Calculated properties

## GaAl7O12 (R-3), electrons
HSE06+SOC results
maximum power factor divided by relaxation time at 300 K: 2.6 ×10¹⁰ W/(m K² s)
maximum power factor divided by relaxation time at 600 K: 7.3 ×10¹⁰ W/(m K² s)
maximum power factor divided by relaxation time at 900 K: 13 ×10¹⁰ W/(m K² s)